* CdZn₄S₃Se₂ (space group No. 160): PBEsol+D3(BJ) effective mass of electrons 0.13 m_0
* Li₇N₂At (space group No. 160): r²SCAN electron effective mass for density of states calculations 0.27 m_0, 300 K effective density of conduction-band states N_C 3.5e+18 cm^-3, CB1–CB2 separation 2.28 eV, hole effective mass 25 m_0, hole DOS mass m_dh 28 m_0, effective density of states at the valence band edge at 300 K 3.7e+21 cm^-3
* zircon-type TbPO₄, S_O: DD-RSH-CAM (remark: further charges may be stable; 4f levels left out) trap level E_t − E_v (+4/+2) 1.30 eV, trap depth E_c − E_t (+4/+2) 8.69 eV, trap level E_t − E_v (+2/0) 2.92 eV, trap depth E_c − E_t (+2/0) 7.07 eV, trap level E_t − E_v (0/-2) 7.77 eV, trap depth E_c − E_t (0/-2) 2.23 eV
* ScNi₄ (space group No. 12): r²SCAN n(Sc 3d) per atom summed over filled states 1.9, occupied Sc 3d band centre relative to E_F -2.47 eV, n(Ni 3d) per atom summed over filled states 8.9, occupied Ni 3d band centre relative to E_F -2.03 eV